RbKSnSe2S (space group P-1) by r2SCAN+rVV10 -> number of 5p electrons per tin atom in filled states 2.1, number of 4p electrons per selenium atom in filled states 4.8, centre of gravity of the occupied Se 4p states with respect to the top of the valence band -1.38 eV, number of 3p electrons per sulfur atom in filled states 5.0, centre of gravity of the occupied S 3p states with respect to the top of the valence band -1.22 eV
Pd8Ga2Ge (space group C2/m) by r2SCAN -> number of 4s electrons per germanium atom in filled states 1.4, centre of gravity of the occupied Ge 4s states with respect to the Fermi energy -9.50 eV, number of 4p electrons per germanium atom in filled states 2.6, centre of gravity of the occupied Ge 4p states with respect to the Fermi energy -4.16 eV